1. MgIn6Sn intermetallic (P4/mmm, No. 123): r2SCAN meta-GGA ωp 8.42 eV, root-mean-square Fermi velocity 12.4 ×10⁵ m/s, ρ0λ product 9.06 ×10⁻¹⁶ Ω m², plasma frequency along the direction where it is lowest 8.38 eV, largest intraband plasma frequency 8.44 eV, resistivity–mean free path product along the best axis 8.97 ×10⁻¹⁶ Ω m²
2. Sc3TiRh4 (P4/mmm): r2SCAN meta-GGA ωp 3.73 eV, root-mean-square Fermi velocity 3.63 ×10⁵ m/s, ρ0λ product 14.1 ×10⁻¹⁶ Ω m², plasma frequency along the direction where it is lowest 3.29 eV, largest intraband plasma frequency 4.48 eV, resistivity–mean free path product along the best axis 10.6 ×10⁻¹⁶ Ω m²